{"compound": "B2 RuGa", "space_group": "Pm-3m, No. 221", "method": "r2SCAN", "mean Bader atomic volume of ruthenium [Å^3]": 16.2, "mean Bader atomic volume of gallium [Å^3]": 10.8}
{"compound": "monoclinic C2H14B2N2", "space_group": "P21/c, No. 14", "method": "r2SCAN with spin–orbit coupling", "spin splitting of the valence band [meV]": 0.00, "spin-splitting coefficient αVB [eV Å]": 0.00, "conduction-electron spin splitting [meV]": 0.00, "SOC-induced spin-splitting parameter α (conduction band) [eV Å]": 0.00}
{"compound": "monoclinic Cu2HgGeSe3S", "space_group": "Cm, No. 8", "method": "r2SCAN", "Pugh's ratio B/G": 2.60, "longitudinal sound velocity [km/s]": 4.01, "shear-wave speed cs [km/s]": 2.02, "mean sound velocity vm [km/s]": 2.27, "θD [K]": 240, "κ_min [W m-1 K-1]": 0.56}
{"compound": "rhombohedral platinum(IV) selenide", "space_group": "R-3m, No. 166", "system": "at 2 GPa", "method": "rVV10", "softest optical mode frequency at q = 0 (negative if unstable) [cm^-1]": 158.9}